First-principles data

We ran r2SCAN meta-GGA on WNi6Sn in P21/m, no. 11 and found that its conventional cell volume (16 atoms) is 192.8 Å³.
When tantalum monophosphide in P-6m2, no. 187 is calculated with DFT (PBEsol), the conventional cell volume (2 atoms) is 30.98 Å³.
We ran PET-OMAD-S (machine-learned potential) on ZrMoW4 in F-43m, no. 216 and found that its conventional cell volume (24 atoms) is 413.3 Å³.
We ran HSE12 on TiCuGa2 in Cmcm, no. 63 and found that its conventional cell volume (Z = 4) is 236.8 Å³.
When SnPbSiO6 in P2, no. 3 is calculated with MACE-MPA-0 (machine-learned potential), the conventional cell volume is 179.7 Å³, the number of formula units Z is 1 and the volume per atom is 19.96 Å³.
When TlAgBiCl6 in C2 is calculated with r2SCAN+rVV10, the conventional cell volume (18 atoms) is 540.5 Å³ and the volume per atom is 30.03 Å³.
When zinc-blende SiGe in F-43m is calculated with PW91, the conventional cell volume (8 atoms) is 179.9 Å³ and the volume per atom is 22.48 Å³.
When PbOsO3 in Fd-3m is calculated with r2SCAN meta-GGA, the conventional cell volume (Z = 16) is 1106 Å³.
When Rb2CsIrO6 in Fm-3m, no. 225 is calculated with DFT (PBEsol), the conventional cell volume is 804.7 Å³ and the number of formula units Z is 4.
When RbCuZrS3 in Cmcm, no. 63 is calculated with DFT-LDA, the conventional cell volume (Z = 4) is 503.5 Å³ and the volume per atom is 20.98 Å³.
When tellurium(IV) oxide in P3221, no. 154 is calculated with r2SCAN+rVV10, the conventional cell volume (Z = 15) is 674.5 Å³.
We ran AM05 on In2Au4SbAs in I4/mmm and found that its conventional cell volume is 347.5 Å³ and its number of formula units Z is 2.
We ran HSE06 hybrid DFT on LaPdMnGe2 in F222 and found that its conventional cell volume is 395.0 Å³ and its number of atoms in the cell is 20.
We ran r2SCAN meta-GGA on WAlSi in P3212, no. 153 and found that its conventional cell volume is 127.4 Å³ and its number of atoms in the cell is 9.
When B2 YbZn in Pm-3m is calculated with HSE06 hybrid DFT, the conventional cell volume (2 atoms) is 50.13 Å³.
We ran r2SCAN meta-GGA on Zr2Pd2AlSb in I-42d, no. 122 and found that its conventional cell volume is 495.3 Å³ and its number of atoms in the cell is 24.
When Nb2Si2C3 in I4/mmm, no. 139 is calculated with DFT (PBE), the conventional cell volume (Z = 2) is 162.1 Å³.
We ran CHGNet 0.3.0 (machine-learned potential) on LaAg in Pm-3m, no. 221 and found that its conventional cell volume (Z = 1) is 56.52 Å³ and its volume per atom is 28.26 Å³.
When Al2GaBNSb3 in Amm2, no. 38 is calculated with DFT (PBEsol), the conventional cell volume is 335.3 Å³, the number of atoms in the cell is 16 and the volume per atom is 20.96 Å³.
When SnZnHf2O6 in R3, no. 146 is calculated with r2SCAN+rVV10, the conventional cell volume (hexagonal axes) is 469.8 Å³ and the number of atoms in the cell is 30.
When α-strontium metatantalate is calculated with HSE06 hybrid DFT, the conventional cell volume is 474.8 Å³ and the number of formula units Z is 4.
When Li2PdP2O7 in Imma, no. 74 is calculated with DFT (PBE), the conventional cell volume is 629.2 Å³, the number of atoms in the cell is 48 and the volume per atom is 13.11 Å³.
When InGaPSb in Pmm2, no. 25 is calculated with DFT-LDA, the conventional cell volume is 208.8 Å³ and the number of formula units Z is 2.
We ran r2SCAN meta-GGA on Pb3SnTe4 in R-3m, no. 166 and found that its conventional cell volume (hexagonal axes, 24 atoms) is 821.8 Å³.